DFT results

cubic Pd₃Ba₄ (space group #220) by r2SCAN+SOC => density of states within about 0.4 eV of the Fermi level 0.567 states/eV per atom
hexagonal CrMoW₂N₄ (space group #187) by DFT-PBEsol => density of states within about 0.4 eV of the Fermi level 0.533 states/eV per atom
monoclinic AuRh₂La₂ (space group #10) by mBEEF => density of states within about 0.4 eV of the Fermi level 0.579 states/eV per atom
B20 nickel monosilicide (space group #198), W substituting for Si, 1-in-16 replacement by SCAN+rVV10 => density of states within about 0.4 eV of the Fermi level 0.393 states/eV per atom
monoclinic PdScLa₂O₆ (space group #12), N substituting for O (4-fold site), 1-in-18 replacement by DFT-r2SCAN => density of states within about 0.4 eV of the Fermi level 0.251 states/eV per atom
trigonal In₂Zn₂Au₄Ca₃ (space group #164), neutral Au-on-In antisite defect, 33-atom supercell by DFT-PBEsol => density of states within about 0.4 eV of the Fermi level 0.480 states/eV per atom
MgTaRuCu (space group F-43m) by DFT-PBEsol => density of states within about 0.4 eV of the Fermi level 0.725 states/eV per atom
A-site-ordered perovskite Cu₃Mn₄GdO₁₂, neutral Gd-on-Cu antisite defect, 40-atom supercell by DFT-r2SCAN => density of states within about 0.4 eV of the Fermi level 0.241 states/eV per atom, spin polarisation near the Fermi level -0.61 %, net spin moment of the cell 51.94 μB, largest spin moment on one atom 6.959 μB
ScZr4In5 (space group P4/mmm) by DFT-PBEsol => density of states within about 0.4 eV of the Fermi level 0.710 states/eV per atom
WAs2 (space group C2/m), Sn substituting for W, 16.7% Sn by DFT-HSE06 => density of states within about 0.4 eV of the Fermi level 0.341 states/eV per atom
hexagonal PtLa₂As₂ (space group #194), Sn substituting for As (6-fold site), 1-in-12 replacement by r2SCAN+D3(BJ) => density of states within about 0.4 eV of the Fermi level 0.287 states/eV per atom
monoclinic Sn₅Se₇ (space group #12), Bi substituting for Sn (site 3 of 3), doped with 6.67% bismuth by DFT-PBEsol => density of states within about 0.4 eV of the Fermi level 0.335 states/eV per atom